Simulation summary

With r²SCAN+rVV10, we obtain for K₂MnBr₅ (I4mm) (remark: without LO-TO splitting) a highest optical phonon frequency at Γ of 274 cm-1.

Calculations on stibioclaudetite (SbAsO₃) with r²SCAN+rVV10 (remark: without LO-TO splitting) yield a highest optical phonon frequency at Γ of 807 cm-1.

Calculations on NaN3 (I4/mcm) with DFT (r2SCAN) (remark: without LO-TO splitting) yield a highest optical phonon frequency at Γ of 2128 cm-1.

With Stillinger-Weber (force field), we obtain for CdHg₅Se₂Te₄ (Cm) (remark: without LO-TO splitting) a highest optical phonon frequency at Γ of 227 cm-1.